Simulation summary

Q: What does DFT-r2SCAN give for RhRu2Sc3 in P4/mmm, No. 123?
A: The reflectivity at 450 nm is 38 %, the reflectivity at 550 nm is 41 %, the reflectivity at 633 nm is 38 % and the reflectivity at 650 nm is 38 %.

Task: estimate the DFT-r2SCAN result for Zn8Pt6Mg in R-3, No. 148.
Answer: reflectivity at 450 nm 59 %, reflectivity at 550 nm 57 %, reflectivity at 633 nm 66 % and reflectivity at 650 nm 69 %

Q: What does DFT-r2SCAN give for Ir2Ho in Fd-3m, No. 227?
A: The reflectivity at 450 nm is 66 %, the reflectivity at 550 nm is 67 %, the reflectivity at 633 nm is 66 % and the reflectivity at 650 nm is 66 %.

Task: estimate the DFT-r2SCAN result for GaRh6Mg5 in Immm, No. 71.
Answer: reflectivity at 450 nm 50 %, reflectivity at 550 nm 52 %, reflectivity at 633 nm 55 % and reflectivity at 650 nm 55 %

Task: estimate the DFT-r2SCAN result for Ni3Hf in R-3m, No. 166.
Answer: reflectivity at 450 nm 62 %, reflectivity at 550 nm 58 %, reflectivity at 633 nm 59 % and reflectivity at 650 nm 58 %

Q: What does r²SCAN+rVV10 give for Y4GeAsTe2 in P2/m, No. 10?
A: The reflectivity at 450 nm is 33 %, the reflectivity at 550 nm is 33 %, the reflectivity at 633 nm is 35 % and the reflectivity at 650 nm is 35 %.

Q: What does DFT-r2SCAN give for Pt5CaSb2 in Immm, No. 71?
A: The reflectivity at 450 nm is 46 %, the reflectivity at 550 nm is 55 %, the reflectivity at 633 nm is 57 % and the reflectivity at 650 nm is 57 %.

Task: estimate the DFT-r2SCAN result for Sc6OsTe2 in P-62m.
Answer: reflectivity at 450 nm 42 %, reflectivity at 550 nm 40 %, reflectivity at 633 nm 54 % and reflectivity at 650 nm 56 %

Q: What does r²SCAN+rVV10 give for La6PTe3S2 in C2/m, No. 12?
A: The reflectivity at 450 nm is 22 %, the reflectivity at 550 nm is 15 %, the reflectivity at 633 nm is 14 % and the reflectivity at 650 nm is 19 %.

Q: What does DFT-r2SCAN give for Al3La2 in Cmce, No. 64?
A: The reflectivity at 450 nm is 58 %, the reflectivity at 550 nm is 62 %, the reflectivity at 633 nm is 57 % and the reflectivity at 650 nm is 57 %.

Task: estimate the DFT-r2SCAN result for BiPd3P in Pnma, No. 62.
Answer: reflectivity at 450 nm 53 %, reflectivity at 550 nm 56 %, reflectivity at 633 nm 61 % and reflectivity at 650 nm 62 %

Q: What does DFT-r2SCAN give for Ta3S2 in Aem2, No. 39?
A: The reflectivity at 450 nm is 47 %, the reflectivity at 550 nm is 50 %, the reflectivity at 633 nm is 51 % and the reflectivity at 650 nm is 51 %.

Task: estimate the DFT-r2SCAN result for AlCuZr in Imma, No. 74.
Answer: reflectivity at 450 nm 43 %, reflectivity at 550 nm 53 %, reflectivity at 633 nm 57 % and reflectivity at 650 nm 58 %

Q: What does DFT-r2SCAN give for RuCo2Zr3 in P4/mmm, No. 123?
A: The reflectivity at 450 nm is 50 %, the reflectivity at 550 nm is 48 %, the reflectivity at 633 nm is 49 % and the reflectivity at 650 nm is 49 %.

Q: What does DFT-r2SCAN give for La4CaN4 in I4/m, No. 87?
A: The reflectivity at 450 nm is 29 %, the reflectivity at 550 nm is 23 %, the reflectivity at 633 nm is 18 % and the reflectivity at 650 nm is 19 %.

Task: estimate the r²SCAN+rVV10 result for BiLa2As in P6_3/mmc, No. 194.
Answer: reflectivity at 450 nm 37 %, reflectivity at 550 nm 38 %, reflectivity at 633 nm 35 % and reflectivity at 650 nm 35 %

Task: estimate the DFT-r2SCAN result for YNb2Pd9 in I4/mmm.
Answer: reflectivity at 450 nm 57 %, reflectivity at 550 nm 57 %, reflectivity at 633 nm 54 % and reflectivity at 650 nm 55 %

Q: What does DFT-r2SCAN give for Ti3Ni2IrGa3 in P-62m?
A: The reflectivity at 450 nm is 52 %, the reflectivity at 550 nm is 55 %, the reflectivity at 633 nm is 55 % and the reflectivity at 650 nm is 54 %.

Q: What does DFT-r2SCAN give for Mo2Ti4Si3C3 in C2/c, No. 15?
A: The reflectivity at 450 nm is 46 %, the reflectivity at 550 nm is 46 %, the reflectivity at 633 nm is 50 % and the reflectivity at 650 nm is 50 %.

Q: What does DFT-r2SCAN give for ZnZr2As in Amm2, No. 38?
A: The reflectivity at 450 nm is 43 %, the reflectivity at 550 nm is 41 %, the reflectivity at 633 nm is 48 % and the reflectivity at 650 nm is 49 %.

Q: What does DFT-r2SCAN give for Ga4Ir2YLa in Amm2, No. 38?
A: The reflectivity at 450 nm is 46 %, the reflectivity at 550 nm is 55 %, the reflectivity at 633 nm is 53 % and the reflectivity at 650 nm is 53 %.

Task: estimate the DFT-r2SCAN result for Pt9TaHf2 in P4/mmm, No. 123.
Answer: reflectivity at 450 nm 58 %, reflectivity at 550 nm 52 %, reflectivity at 633 nm 55 % and reflectivity at 650 nm 55 %

Q: What does DFT-r2SCAN give for Pd4Pt5Zn2 in C2/m?
A: The reflectivity at 450 nm is 62 %, the reflectivity at 550 nm is 66 %, the reflectivity at 633 nm is 70 % and the reflectivity at 650 nm is 71 %.

Q: What does DFT-r2SCAN give for Sr10Si10O in Immm, No. 71?
A: The reflectivity at 450 nm is 35 %, the reflectivity at 550 nm is 35 %, the reflectivity at 633 nm is 38 % and the reflectivity at 650 nm is 37 %.

Task: estimate the DFT-r2SCAN result for AlInZn in Pm, No. 6.
Answer: reflectivity at 450 nm 80 %, reflectivity at 550 nm 79 %, reflectivity at 633 nm 77 % and reflectivity at 650 nm 77 %

Task: estimate the DFT-r2SCAN result for NiCu3 in P63/mmc.
Answer: reflectivity at 450 nm 60 %, reflectivity at 550 nm 62 %, reflectivity at 633 nm 64 % and reflectivity at 650 nm 65 %

Q: What does DFT-r2SCAN give for GaMnV in P6_3/mmc, No. 194?
A: The reflectivity at 450 nm is 47 %, the reflectivity at 550 nm is 53 %, the reflectivity at 633 nm is 53 % and the reflectivity at 650 nm is 54 %.

Q: What does DFT-r2SCAN give for Ru2NbHf in P4/mmm, No. 123?
A: The reflectivity at 450 nm is 53 %, the reflectivity at 550 nm is 55 %, the reflectivity at 633 nm is 51 % and the reflectivity at 650 nm is 50 %.

Q: What does r²SCAN+rVV10 give for CaIn2Bi5 in I4/mmm?
A: The reflectivity at 450 nm is 76 %, the reflectivity at 550 nm is 75 %, the reflectivity at 633 nm is 78 % and the reflectivity at 650 nm is 79 %.

Task: estimate the DFT-r2SCAN result for AgRhLa in Pmma, No. 51.
Answer: reflectivity at 450 nm 49 %, reflectivity at 550 nm 54 %, reflectivity at 633 nm 54 % and reflectivity at 650 nm 55 %

Q: What does DFT-r2SCAN give for Ga16Ru7Sc6 in Fm-3m, No. 225?
A: The reflectivity at 450 nm is 38 %, the reflectivity at 550 nm is 54 %, the reflectivity at 633 nm is 53 % and the reflectivity at 650 nm is 53 %.

Q: What does DFT-r2SCAN give for Al2GaZnYb in I4mm, No. 107?
A: The reflectivity at 450 nm is 59 %, the reflectivity at 550 nm is 55 %, the reflectivity at 633 nm is 51 % and the reflectivity at 650 nm is 50 %.